DFT results

With MACE-MPA-0 (machine-learned potential), we obtain for Fe2CoNi2 [R-3m, no. 166] a unit cell volume (hexagonal axes, Z = 3) of 173.2 Å³.
With HSE, we obtain for Pb4GeTe5 [I4, no. 79] a unit cell volume of 668.1 Å³, a number of atoms in the cell of 20 and a volume per atom of 33.40 Å³.
Calculations on CuGaSeTe [I212121, no. 24] with GGA-PBEsol yield a unit cell volume (16 atoms) of 387.3 Å³.
With PBEsol+D3, we obtain for SiNH6F [R3m] a unit cell volume (hexagonal axes, Z = 3) of 255.4 Å³.
With r2SCAN+U, we obtain for CaFe2NpO6 [P1] a unit cell volume of 127.4 Å³, a number of formula units Z of 1 and a volume per atom of 12.74 Å³.
With GGA-PBEsol, we obtain for Si7Ge [P-43m] a unit cell volume of 162.7 Å³ and a number of atoms in the cell of 8.
Calculations on TaMnGa [I4mm, no. 107] with GGA-PBEsol yield a unit cell volume (6 atoms) of 84.34 Å³.
With GGA-PBEsol, we obtain for IrRhPd [P-3m1] a unit cell volume (6 atoms) of 84.12 Å³.